DFT results

DFT-r2SCAN predicts that GeS4Se4V4 in F-43m has an unsigned quadrupole coupling constant (QCC) of S of 5.16 MHz and a highest-frequency S NQR line of 2.58 MHz. DFT-r2SCAN gives CaPd3In5 in Cmcm a dNN(Pd–In) of 2.64 Å and a dNN(Ca–Pd) of 3.31 Å. DFT-HSE06 predicts that Cl6GeHg in R-3 has a calculated bandgap energy of 2.21 eV. r²SCAN+U gives CoK2O7V2 in P-421m (temperature: 100) a 4-phonon to total scattering rate ratio τ_4ph⁻¹/τ_tot⁻¹ for heat-carrying modes (phonon BTE, r2SCAN+U, 100 K) of 13.2 % and a phonon mean free path at 50% cumulative lattice thermal conductivity at 100 K (BTE, r2SCAN+U) of 60.3 nm. DFT-r2SCAN gives Pd8AgGa2 in C2/m a Ga 4p PDOS per atom integrated over occupied states of 2.0 and an EF-referenced center of mass of the occupied Ga 4p partial DOS of -4.09 eV. DFT-r2SCAN gives the (10-10) surface plane of BaN2Th in P63/mmc an E_vac − E_VBM of 1.94 eV. DFT-r2SCAN predicts that B2 InYb has a 11 component of the elastic stiffness tensor in Voigt notation of 58.8 GPa, a 12 component of the elastic stiffness tensor in Voigt notation of 41.3 GPa and a 44 component of the elastic stiffness tensor in Voigt notation of 46.6 GPa. r²SCAN+rVV10 gives a-Hf0.64Al0.36O0.781N0.693 (remark: a learned potential made the glass) a ⟨Z*⟩ of Al of 2.92 e, a ⟨Z*⟩ of Hf of 4.70 e, a ⟨Z*⟩ of N of -3.05 e and a ⟨Z*⟩ of O of -2.50 e. MS2 gives CSnV2 MAX phase a DOS near EF (about ±0.4 eV) of 0.714 states/eV per atom. HSEsol, of the electrons alone, at long wavelengths gives Ba2Cl2O2Zn in C2/m a double refraction of 0.027 and an index of refraction of 1.807. DFT-r2SCAN predicts that CGe2NV4 in P-3m1 (remark: The state that began with all its spins parallel has lost its moments, and lies 13 meV per spin above this order in r2SCAN, which is far less than parallel spins do in the model. So its spins don't follow the model, and none of these values can be relied on) has a mean-field ordering temperature of 388 K. DFT-r2SCAN predicts that Ba2BiEuO6 in P-1 has a calculated bandgap energy of 0.50 eV.